Compound	Space group	Method	Result
lizardite-1T (H4Mg3O9Si2)	-	r2SCAN+rVV10	unit cell volume 175.7 Å³; number of atoms in the cell 18
AuI4In	R-3m	optB88-vdW	unit-cell volume (hexagonal axes) 1296 Å³; number of formula units Z 6
PoRa	Pm-3m	PBEsol	unit-cell volume (Z = 1) 82.84 Å³; volume per atom 41.42 Å³
ScGaAl2O6	Cm	PBEsol	volume of the unit cell 198.1 Å³; number of formula units Z 2; volume per atom 9.903 Å³
Y3InO6	R3	HSE06	cell volume (hexagonal axes) 420.8 Å³; number of formula units Z 3
N8Ti7Zr	Fm-3m	r2SCAN	cell volume 629.1 Å³; number of formula units Z 4
CrF6Sr	Fm-3m	MACE-MPA-0 (machine-learned potential)	unit cell volume (32 atoms) 649.0 Å³
C14 MgZn2	-	r2SCAN	cell volume V 192.0 Å³; number of atoms in the cell 12
MgSSeTe2Zn3	Amm2	r2SCAN+rVV10	cell volume V 405.6 Å³; number of formula units Z 2
Bi4Pt3Te2	P31m	r2SCAN+rVV10	cell volume 236.5 Å³; number of atoms in the cell 9
Cu3AsSe3	R3c	r2SCAN	conventional cell volume (hexagonal axes) 811.5 Å³; number of formula units Z 6
Cs2N3Re	Cc	r2SCAN	unit cell volume (Z = 4) 574.1 Å³